Crystal & Space group & Method & Result \\
\hline
cubic Al3InN4 & #221 & GGA-PBE & unit cell volume 78.68 Å³; number of atoms in the cell 8 \\
La6MoO12 & R-3 & MS-B86bl & unit cell volume (hexagonal axes, 57 atoms) 919.9 Å³; volume per atom 16.14 Å³ \\
Cs2As2P & Fmmm & HSE06 hybrid DFT & unit cell volume (40 atoms) 1592 Å³; volume per atom 39.80 Å³ \\
cubic manganese hexafluorozirconate & - & r2SCAN+U & unit cell volume (32 atoms) 561.3 Å³; volume per atom 17.54 Å³ \\
rhombohedral Rb2HgNiCl6 & #166 & r2SCAN+rVV10 & unit cell volume (hexagonal axes, 60 atoms) 1565 Å³ \\
trigonal tellurium & #152 & PBE+D4 & unit cell volume (3 atoms) 96.01 Å³ \\
cubic TiCu4Au & #216 & r2SCAN meta-GGA & unit cell volume (Z = 4) 313.4 Å³ \\
Ge2Bi4Se3Te5 & R3m & rev-vdW-DF2 & unit cell volume (hexagonal axes, 42 atoms) 1235 Å³ \\
Zr2AgAuZn4 & Amm2 & r2SCAN meta-GGA & unit cell volume (Z = 2) 271.3 Å³ \\
orthorhombic FeRhSi & #62 & GGA-PBE & unit cell volume (12 atoms) 150.7 Å³ \\
rhombohedral SrCaBi2O6 & #146 & GGA-PBEsol & unit cell volume (hexagonal axes, 30 atoms) 453.9 Å³ \\
Cu2ZnPbSe4 & I-4 & r2SCAN meta-GGA & unit cell volume 382.7 Å³; number of atoms in the cell 16 \\
orthorhombic distrontium cuprate & #71 & GGA-PBEsol & unit cell volume (Z = 2) 170.3 Å³ \\
Ga7InN8 & Cmmm & PET-MAD-S 1.6 (machine-learned potential) & unit cell volume (32 atoms) 314.1 Å³ \\
SrZn2As2 & P-3m1 & r2SCAN meta-GGA & unit cell volume (Z = 1) 111.9 Å³ \\
tetragonal Hf2Nb2TiC5 & #107 & SCAN & unit cell volume 228.4 Å³; number of atoms in the cell 20 \\